Mn3FeCr2(PO4)6 (P1) / r²SCAN+U shifted to the HSE06 gap / long-wavelength refractive index 1.85 / high-frequency relative permittivity 3.44 / RI at 589 nm 1.92 / Δn(λ → ∞) 0.074 / birefringence value (Δn) at λ = 589 nm 0.090 / Vd 13
BaPtSi3 (I4mm) / r²SCAN / nearest-neighbour Pt–Si distance 2.46 Å / nearest-neighbour Ba–Si distance 3.31 Å
PdSnTe4 (P2/m) / r²SCAN+rVV10 / elastic constant C11 56.7 GPa / elastic constant C12 39.8 GPa / elastic constant C13 49.7 GPa / elastic constant C22 108 GPa / elastic constant C23 37.8 GPa / elastic constant C33 103 GPa
Zr15Ru (Pm-3m) / PET-OMat-S (machine-learned potential) / volume per atom 22.4 Å^3/atom
TaGeAs (P4/nmm) / RPA@r²SCAN / heat of formation -0.43 eV/atom
La8AgZn2 (C2/m) / r²SCAN / ρ × λ (worst axis) 31.8 ×10⁻¹⁶ Ω m²
UH8C14O6 (C2/m), (11-1) surface plane, terminated by H (out of H2C2) over O, H, C, HC2 (out of H2C2) and C, from the bulk band edges / HSE / surface IP 7.14 eV
AlN(11-20)/LiZnN(110) junction / r²SCAN+rVV10 / work of separation 1.37 J/m² / shortest nearest-neighbour distance across the interface 1.91 Å / interface dipole Δ 0.747 eV
MgZnSi2P4 (I-4) / r²SCAN / me* 0.36 m_0
inverse spinel CuGa2O4 (Imma) / r²SCAN / average on-site IFC (Cu) 230 N/m / average on-site IFC (Ga) 291 N/m / average on-site IFC (O) 228 N/m
RbTlFe2I8 (C2/m) / r²SCAN+U+rVV10 / theoretical min. direct gap 1.47 eV / theoretical band gap including spin-orbit coupling 1.27 eV
Fe3Ni3C2 (P321), 1 + 1 superlattice / GGA-PBEsol / heat of formation 0.07 eV/atom
MgSi2C2 (R-3m), temperature: 300 / Boltzmann equation in r²SCAN / average lattice thermal conductivity at room temperature (r2SCAN) 53.19 W m-1 K-1 / lowest principal lattice thermal conductivity at room temperature from the phonon Boltzmann equation with r2SCAN force constants 35.67 W m-1 K-1 / lattice thermal conductivity anisotropy ratio κ_max/κ_min at room temperature (BTE, r2SCAN) 1.74 / mode-averaged phonon linewidth normalized by frequency at room temperature with the r2SCAN meta-GGA 0.5 % / relative coherence contribution to the lattice thermal conductivity at room temperature (BTE, r2SCAN) 0.00 %
WO2 (P21/m) / HSE06 with spin-orbit coupling / HSE06 band gap including spin–orbit coupling 0.00 eV / signed inversion gap at the HSE06 level (positive if normal, negative if inverted) 0.61 eV / topological energy gap from the HSE06 hybrid functional 0.00 eV
Ta2O5 (Pmma), (211) surface plane, terminated by a half layer of O over a half layer of O, a half layer of O and O / r²SCAN / mean surface stress (fxx + fyy)/2 (tension positive) 1.9 N/m
Rb2SrMnI6 (R-3) / r²SCAN+U+rVV10 / magnetic moment per atom 0.00 Bohr magnetons per atom
Ti2NbMg (P4/mmm) / PET-OMat-S (machine-learned potential) / lowest zone-center optical phonon frequency (negative if imaginary) 150.2 cm^-1
Sr2Pd2Sn (Fdd2) / r²SCAN / nearest-neighbour Pd–Sn distance 2.69 Å / nearest-neighbour Sr–Pd distance 3.21 Å
Zr2Pd9Sn (P4/mmm) / r²SCAN / free-carrier plasma frequency 2.19 eV / root-mean-square Fermi velocity 4.00 ×10⁵ m/s / product of resistivity and mean free path 46.3 ×10⁻¹⁶ Ω m² / ωp,min 1.27 eV / ωp,max 2.52 eV / ρλ along the most favorable axis 35.8 ×10⁻¹⁶ Ω m²
RbHg2UI6 (R-3) / r²SCAN+U / rubidium 4p occupation number per atom 6.0 / centroid of the occupied Rb 4p PDOS (E_VBM = 0) -10.30 eV / mercury 5d occupation number per atom 10 / centroid of the occupied Hg 5d PDOS (E_VBM = 0) -4.06 eV / uranium 6d occupation number per atom 2.7 / uranium 5f occupation number per atom 2.8
RhCu4Al5 (P4/mmm) / DFT-LDA (remark: doubtful: it includes the strain energy of another functional's geometry) / heat of formation -0.37 eV/atom
ScS(100) on a monoclinic BiVO4(010) substrate / r²SCAN+rVV10 with HSE06 band edges (remark: this method failed a lab check: a barrier's change between two metals on one substrate) / n-type SBH 0.208 eV / p-type SBH 2.93 eV
Cu2HgSiTe3Se (Cm), point defect La_Hg, in the growth that favours it most / r²SCAN+rVV10 with HSE06 band edges / charge-state +1 formation energy (EF at the VB maximum) 1.68 eV / charge-state 0 formation energy (EF at the VB maximum) 2.38 eV
Rb5Np2F12 (C2/m) / r²SCAN / theoretical Eg 0.00 eV
Y2Ir3PtAl4 (P-4m2) / r²SCAN / nearest-neighbour Ir–Al distance 2.46 Å / nearest-neighbour Pt–Al distance 2.46 Å / nearest-neighbour Y–Ir distance 3.18 Å
Dy2OS2 (Pnma), N on S's site, site 4c at 0.4 0.25 0.01, in the growth that favours it most / r²SCAN with HSE06 band edges (remark: further charges may be stable) / charge-state +1 formation energy (EF at the VB maximum) 3.58 eV / charge-state 0 formation energy (EF at the VB maximum) 2.74 eV / charge-state -1 formation energy (EF at the VB maximum) 3.50 eV
Sr2CaWO6 (C2/m) / r²SCAN shifted to the HSE06 gap / energy at which direct absorption first reaches 1 per micrometre 4.87 eV / theoretical excess of the optical onset over the energy gap 0.33 eV / energy at which direct absorption first reaches 10 per micrometre 5.04 eV / optical absorption coefficient for vertical transitions at a wavelength of 589 nm 0.00 per μm / ideal solar cell efficiency for a 0.5 μm thick absorber with direct absorption only 0.0 %
AlInP2(112) [zincblende (110)]/InGaP2(100) [zincblende (110)] junction, coincidence cell 4 / r²SCAN+rVV10 / work of separation 1.94 J/m² / smallest atom-to-atom distance between the two slabs 2.37 Å / interface dipole Δ -0.22 eV
wurtz-kesterite Ag2ZnSiS4, at 1.5 GPa / HSE / theoretical direct band gap 3.149 eV / hole conductivity effective mass (directional harmonic mean) 0.837 m_0; vs measured: Ag2ZnSiS4 (monoclinic, Pc) at ambient pressure: band gap = 3.28 eV (direct)
LiV2O4 (Imma) / r²SCAN+U / mass density 4.07 g/cc / decomposition energy (negative if stable) 22 meV per atom
MgCd2ZnO4 (Imma), electrons as charge carriers / r²SCAN+SOC (remark: The undoped crystal's own electrons and holes change the coefficient by 10 μV/K or more up to 10¹⁸ per cm³ at 900 K, and the second set's often at heavier doping and lower temperature too. Those values hang on the gap, and on giving electrons and holes the same relaxation time. r2SCAN usually makes a gap too narrow. HSE06 gives these bands a gap of 1.92 eV) / Seebeck coefficient at room temperature and a carrier concentration of 1e+18 cm⁻³ -292 μV K⁻¹ / Seebeck coefficient at room temperature and a carrier concentration of 1e+19 cm⁻³ -120 μV K⁻¹ / Seebeck coefficient at room temperature and a carrier concentration of 1e+20 cm⁻³ -31 μV K⁻¹
Ba4Nd4Zn3PtO15 (P63mc) / r²SCAN shifted to the HSE06 gap / long-wavelength refractive index 2.05 / high-frequency relative permittivity 4.19 / RI at 589 nm 2.09 / Δn(λ → ∞) 0.018 / birefringence value (Δn) at λ = 589 nm 0.020 / Vd 31